Computed values

Q: What does MACE-MPA-0 (machine-learned potential) give for titanium silicide (Ti2Si) in #194?
A: The unit cell volume is 91.47 Å³ and the number of atoms in the cell is 6.

Q: What does vdW-DF3-opt2 give for AsSb4Te7 in #164?
A: The conventional cell volume (12 atoms) is 376.1 Å³ and the volume per atom is 31.34 Å³.

Task: estimate the r2SCAN result for K2NiF4-type Ca2O4Si in #139.
Answer: conventional cell volume 148.0 Å³ and number of formula units Z 2

Q: What does PBEsol+D3(BJ) give for Te2Se in C2 (remark: doubtful: it relaxed to a cell whose proportions differ from the given one's by over 8%)?
A: The volume of the conventional unit cell (6 atoms) is 162.1 Å³.